crystal & symmetry & method & result \\
\hline
yttrium orthoaluminate & Imma & DFT (PBE) & cell volume 207.9 Å³; number of atoms in the cell 20; volume per atom 10.40 Å³ \\
Sr4In2N & I41/amd & r2SCAN meta-GGA & unit cell volume (28 atoms) 841.7 Å³ \\
AgIn3P2Te2 & P-4m2 & r2SCAN+rVV10 & unit cell volume 233.6 Å³; number of formula units Z 1 \\
GeZnO$_2$ & P$\bar{4}$m2 & DFT (PBE) & unit cell volume 57.91 Å³; number of atoms in the cell 4 \\
Ba$_2$SrAl$_2$As$_4$ & C2/m & DFT-LDA & unit cell volume 477.8 Å³; number of atoms in the cell 18 \\
Ca$_3$Cu$_4$Ge$_4$ & Immm & DFT (PBEsol) & volume of the conventional unit cell (Z = 2) 386.8 Å³ \\
PbCu$_3$InS$_4$ & Ama2 & PET-OMat-S (machine-learned potential) & conventional cell volume 743.5 Å³; number of formula units Z 4 \\
TmPdPb & P$\bar{6}$2m & DFT (PBE) & unit cell volume (9 atoms) 202.8 Å³; volume per atom 22.53 Å³ \\
PbMgK2Te4 & I-42m & WC & cell volume 528.6 Å³; number of formula units Z 2; volume per atom 33.04 Å³ \\
Ba$_4$N$_2$HI & R$\bar{3}$m & r2SCAN+D3(BJ)-ATM & cell volume (hexagonal axes, Z = 3) 659.9 Å³ \\
Zr$_3$Ni$_4$Sb$_4$ & I$\bar{4}$2m & DFT (PBEsol) & unit-cell volume 432.7 Å³; number of atoms in the cell 22 \\
BaPr$_5$P$_4$ & R$\bar{3}$m & r2SCAN+rVV10 & cell volume V (hexagonal axes) 953.1 Å³; number of atoms in the cell 30 \\
CaLu$_3$ON$_3$ & P4/mmm & r2SCAN meta-GGA & cell volume V 107.4 Å³; number of formula units Z 1 \\
Pb$_2$CaS$_3$ & P$\bar{3}$m1 & DFT (PBEsol) & cell volume (Z = 1) 148.7 Å³ \\
AuIn2Sb2 & P2/c & DFT (PBEsol) & unit cell volume (10 atoms) 244.1 Å³; volume per atom 24.41 Å³ \\
Sr$_3$Mn$_2$Al$_2$As$_2$O$_5$ & I4/mmm & r2SCAN meta-GGA & volume of the unit cell 414.7 Å³; number of atoms in the cell 28 \\